Compound; Space group; System; Theory; Result
monoclinic copper(II) fluoride; -; for T = 300 K; DFT-r2SCAN; "lattice thermal conductivity κL 6.5 W/m·K; κL (isotopically pure) 6.5 W/m·K; lattice thermal conductivity at a grain size of 100 nm 5.5 W/m·K; lattice thermal diffusivity αL 2.1 mm²/s; isochoric volumetric heat capacity 3.07 MJ/(m³ K); heat-capacity-weighted anharmonic linewidth (% of frequency) 3.0"
C6H10N8O12Sr; C2/c; -; r2SCAN+rVV10; "ΔE_hull 471 meV atom⁻¹; cohesive energy 4.46 eV per atom; D_calc 2.19 g/cm^3"